Simulation summary

We ran Boltzmann equation in r2SCAN+rVV10 on Bi8Te3 [R-3m] (remark: without scattering by electrons; metallic, and in good metals electrons carry most of the heat; the lattice part leaves out scattering by electrons, so may be too high) and found that its BTE-calculated mean phonon thermal conductivity κ$_{ph}$ at 300 K using the r²SCAN functional is 1.56 W/mK. When Cs2RbAg2GaS4 [P21/c] (temperature: 300) is calculated with Boltzmann equation in r2SCAN+rVV10, the BTE-calculated mean phonon thermal conductivity κ$_{ph}$ at 300 K using the r²SCAN functional is 0.33 W/mK, the lattice thermal conductivity along the least conductive direction at 300 K (BTE, r2SCAN) is 0.32 W/mK, the ratio of κ$_{L}$ in the most conductive direction to that in the least conductive at 300 K (Boltzmann transport, r²SCAN) is 1.15, the r2SCAN+vdW average phonon linewidth-to-frequency ratio at 300 K is 6.2 % and the relative coherence contribution to the lattice thermal conductivity at 300 K (dispersion-corrected r2SCAN) is 46 %. When lithium beryllium aluminum sulfide (LiBe$_{2}$AlS$_{4}$) [I-4] (temperature: 300) is calculated with Boltzmann equation in r2SCAN, the BTE-calculated mean phonon thermal conductivity κ$_{ph}$ at 300 K using the r²SCAN functional is 37.95 W/mK, the minimum over directions of the r2SCAN lattice thermal conductivity (LTC) at 300 K is 35.2 W/mK, the ratio of κ$_{L}$ in the most conductive direction to that in the least conductive at 300 K (Boltzmann transport, r²SCAN) is 1.12, the average relative linewidth ⟨Γ/ω⟩ at 300 K from the r2SCAN phonon Boltzmann equation is 0.54 % and the fraction of the phonon thermal conductivity carried by interband tunneling at 300 K (r2SCAN BTE) is 0.28 %. We ran Boltzmann equation in r2SCAN on wurtzite ZnO [P63mc] (temperature: 300) and found that its BTE-calculated mean phonon thermal conductivity κ$_{ph}$ at 300 K using the r²SCAN functional is 47.88 W/mK, its lattice thermal conductivity along the least conductive direction at 300 K (BTE, r2SCAN) is 45.32 W/mK, its ratio of κ$_{L}$ in the most conductive direction to that in the least conductive at 300 K (Boltzmann transport, r²SCAN) is 1.17, its average relative linewidth ⟨Γ/ω⟩ at 300 K from the r2SCAN phonon Boltzmann equation is 0.78 % and its fraction of the phonon thermal conductivity carried by interband tunneling at 300 K (r2SCAN BTE) is 0.20 %. Experimentally, ZnO (P63mc) has a thermal conductivity of 0.54 W/(cm K) (wurtzite, approximate value).